Computed values

r²SCAN gives trigonal U2N2Se in #164 a distance to the convex hull of 0.0 meV/atom, an atomisation energy per atom of 6.42 eV/atom, a DOS at the Fermi level of 0.78 per eV per atom, a band-structure Sommerfeld coefficient γ_band of 9.15 mJ/(mol K²), a theoretical density of 10.81 g/cm^3 and a heat of formation with spin-orbit effects included of -1.843 eV/atom.
r²SCAN+rVV10 predicts that monoclinic Cs3Pb2CeSe6 in #12 has a distance to the convex hull of 45 meV/atom, an atomisation energy per atom of 3.68 eV/atom, a DOS at the Fermi level of 0.56 per eV per atom, a band-structure Sommerfeld coefficient γ_band of 15.7 mJ/(mol K²), a theoretical density of 5.80 g/cm^3 and a heat of formation with spin-orbit effects included of -1.222 eV/atom.
r²SCAN+rVV10 predicts that SbAs in R-3m has a distance to the convex hull of 13 meV/atom, an atomisation energy per atom of 2.93 eV/atom, a DOS at the Fermi level of 0.07 per eV per atom, a band-structure Sommerfeld coefficient γ_band of 0.32 mJ/(mol K²), a theoretical density of 6.25 g/cm^3 and a heat of formation with spin-orbit effects included of 0.003 eV/atom. When SbAs (hexagonal, R-3m) is measured, the density is 6 g/cm³ (298 K).
r²SCAN+rVV10 predicts that monoclinic YScC in #12 has a distance to the convex hull of 12 meV/atom, an atomisation energy per atom of 5.92 eV/atom, a DOS at the Fermi level of 0.46 per eV per atom, a band-structure Sommerfeld coefficient γ_band of 3.21 mJ/(mol K²) and a theoretical density of 3.99 g/cm^3.